DFT results

At the r²SCAN+U level, FeBaH2P3O11 (space group P1) shows a nearest neighbours (H–O) of 0.99 Å, a nearest neighbours (P–O) of 1.50 Å, a nearest neighbours (Fe–O) of 1.94 Å and a nearest neighbours (Ba–O) of 2.73 Å.
At the DFT-r2SCAN level, La2Pd3ZnAs4 (space group P-4m2) shows a field gradient Vzz (La) of -1.68 ×10²¹ V/m², a field gradient's asymmetry (La) of 0.16, a quadrupole coupling size (La) of 8.37 MHz, a highest NQR line (La) of 1.79 MHz, a field gradient Vzz (Zn) of -0.94 ×10²¹ V/m² and a field gradient's asymmetry (Zn) of 0.00.
According to r²SCAN+rVV10 with HSE06 band edges, a Ba antisite on the Ca site (Ba_Ca) in ZnCaBaP2 (space group Cmc2_1) (in the growth regime where the defect forms most readily) has a formation energy with Fermi level at valence band top (charge 0) of 0.91 eV.
According to OFR2, Ni2MgSrSi2 (space group P-3m1) (at the lattice parameters of SrMgPt2Si2) has a density of states within about 0.2 eV of the Fermi level of 0.484 states/eV per atom.
According to DFT-r2SCAN, the (1 0 3) surface plane of CuZrSiAs (space group P4/nmm) has a work function of 4.2 eV.
At the r²SCAN+rVV10 level, SF8 (space group Cmcm) shows a calculated band gap of 4.6 eV.
According to r²SCAN+U, K2LaPu3O12 (space group C2/m) has an energy above hull of 103 meV/atom and a density of 6.31 g/cm³.
According to r²SCAN+U+rVV10, CsMnAcBr6 (space group P-31c) has a field gradient Vzz (Cs) of -2.33 ×10²¹ V/m², a field gradient's asymmetry (Cs) of 0.00, a quadrupole coupling size (Cs) of 0.193 MHz, a highest NQR line (Cs) of 0.041 MHz, a field gradient Vzz (Mn) of -0.59 ×10²¹ V/m² and a field gradient's asymmetry (Mn) of 0.00.
At the r²SCAN+U level, manganese dioxide (space group P-31m) shows a net moment of 0.0 μB/atom.
At the HSE06 with spin–orbit coupling level, holes in Nb2O3 (space group C2/c) shows a highest power factor over relaxation time (300 K) of 0.0079 ×10¹⁰ W/(m K² s), a highest power factor over relaxation time (600 K) of 0.0011 ×10¹⁰ W/(m K² s) and a highest power factor over relaxation time (900 K) of 0.017 ×10¹⁰ W/(m K² s).
According to r²SCAN with spin–orbit coupling, positive charge carriers (holes) in PdK2CsF5 (space group P4/mbm) (remark: The holes are so heavy that they may hop rather than move in bands, which the calculation assumes) has a highest power factor over relaxation time (300 K) of 1.3 ×10¹⁰ W/(m K² s), a highest power factor over relaxation time (600 K) of 1.2 ×10¹⁰ W/(m K² s) and a highest power factor over relaxation time (900 K) of 1.1 ×10¹⁰ W/(m K² s).
At the r²SCAN+rVV10 level, Ba3GeAs (space group P21/m) shows a mean Bader charge (Ba) of 1.04 e, a mean Bader charge (Ge) of -1.25 e and a mean Bader charge (As) of -1.88 e.
According to r²SCAN with spin–orbit coupling, K2P3 (space group Fddd) has a valence spin splitting of 0.00 meV, a valence spin splitting coefficient α of 0.00 eV Å, a conduction spin splitting of 0.00 meV and a conduction spin splitting coefficient α of 0.00 eV Å.
At the r²SCAN+rVV10 shifted to the HSE06 gap level, AgPmSrTe3 (space group P2_1/m) (remark: 4f levels left out) shows a calculated onset above band gap of 0.59 eV, an onset of direct absorption at 10 per μm of 2.70 eV, a direct absorption at 589 nm of 1.8 per μm and an efficiency of an ideal solar cell 0.5 μm thick by direct absorption of 17.1 %.
According to DFT-r2SCAN, Pt2FeO6 (space group P-31m) has a mean phonon frequency of 376 cm-1, a Debye temperature of the mean phonon frequency of 721 K, a widest phonon gap of 92 cm-1, a zero point energy of 69.9 meV/atom and an isochoric specific heat at 298 K of 0.309 J/(g K).
At the r²SCAN+D3(BJ)-ATM level, Be3ZnO4 (space group I-42m) shows a volume of 8 Å³/atom.